Calculated properties

We ran r2SCAN on monoclinic MgCu2SiSe3S (Cm) (T/K = 600) and found that its median mean free path Λ of thermal energy carriers is 63 nm, its median heat-carrier speed is 2.4 km/s and its median phonon lifetime (heat-carrying modes) is 21 ps.

We ran r2SCAN+rVV10 on β-BiKS2 (T/K = 300) and found that its median mean free path Λ of thermal energy carriers is 8.0 nm, its median heat-carrier speed is 1.9 km/s and its median phonon lifetime (heat-carrying modes) is 4.6 ps.

When rhombohedral AuCoO2 (R-3m) (T/K = 300) is calculated with r2SCAN+U, the median mean free path Λ of thermal energy carriers is 100 nm, the median heat-carrier speed is 3.8 km/s and the median phonon lifetime (heat-carrying modes) is 22 ps.

When rhombohedral GdKTe2 (R-3m) (T/K = 300) is calculated with r2SCAN+rVV10, the median mean free path Λ of thermal energy carriers is 21 nm, the median heat-carrier speed is 1.4 km/s and the median phonon lifetime (heat-carrying modes) is 14 ps.

When monoclinic Al4CdO7 (C2/c) (T/K = 600) is calculated with r2SCAN, the median mean free path Λ of thermal energy carriers is 19 nm, the median heat-carrier speed is 3.1 km/s and the median phonon lifetime (heat-carrying modes) is 5.0 ps.

We ran r2SCAN+U on hexagonal Fe2Cs3F9 (P63/mmc) (T/K = 300) and found that its median mean free path Λ of thermal energy carriers is 6.0 nm, its median heat-carrier speed is 1.6 km/s and its median phonon lifetime (heat-carrying modes) is 4.0 ps.

When Gd2WO6 (P212121) (at 600 K) is calculated with r2SCAN, the median mean free path Λ of thermal energy carriers is 22 nm, the median heat-carrier speed is 2.4 km/s and the median phonon lifetime (heat-carrying modes) is 8.2 ps.

We ran r2SCAN+rVV10 on rhombohedral GdTlTe2 (R-3m) (T/K = 300) and found that its median mean free path Λ of thermal energy carriers is 18 nm, its median heat-carrier speed is 1.4 km/s and its median phonon lifetime (heat-carrying modes) is 11 ps.